r2SCAN+D3(BJ) gives La2Sc4Sb2S [Cm, No. 8] a computed band gap Eg of 0.00 eV.

r²SCAN gives intermetallic NiCu2Al [R3m, No. 160] a computed band gap Eg of 0.00 eV.

r²SCAN predicts that SrCaSc2O5 (strontium calcium scandium oxide) [P21/m, No. 11] (no spin) has a computed band gap Eg of 3.03 eV.

r2SCAN+rVV10 predicts that Ga3AsTe3 [Pmn21] has a computed band gap Eg of 0.34 eV.